Simulation summary

Compound & Space group & Method & Remark & Mean altermagnetic splitting in HSE06 [eV] \\
\hline
Cr2O6Re & P42/mnm & a test of r2SCAN's magnetic order (no splitting calculated) & - & 0.000 \\
MgMn4Se5 & I-4 & a study of an altermagnet's splitting in HSE06 (with r2SCAN+rVV10's k-mesh correction) & from a coarse k-mesh & 0.062 \\